compound & space group & case & theory & result \\
\hline
Li2ZnSiTe4 & I-42m, tetragonal & - & r2SCAN+rVV10 & G 14 GPa; modulus of elasticity 36 GPa \\
PdS0.5Se0.5 & P4_2/m, tetragonal & random mixed crystal & r2SCAN & ΔHf -0.42 eV per atom \\